r2SCAN meta-GGA gives HoHS (space group P-6m2) a principal component of the electric field gradient at the hydrogen site of -0.58 ×10²¹ V/m², a (Vxx − Vyy)/Vzz at the H site of 0.00, a magnitude of e²qQ/h at the H site of 0.040 MHz, a highest NQR transition frequency for H of 0.030 MHz, a principal component of the electric field gradient at the sulfur site of 1.68 ×10²¹ V/m² and a (Vxx − Vyy)/Vzz at the S site of 0.00.

r²SCAN+rVV10 gives the VN(100) (Fm3̄m)/BN(100) (F4̄3m) interface (remark: this method failed a lab check: work of separation) an interface separation energy of 1.50 J/m^2.